formula, symmetry, functional, cell volume [Å³], number of atoms in the cell
Na2Si2O5, P21, r2SCAN meta-GGA, 234.0, 18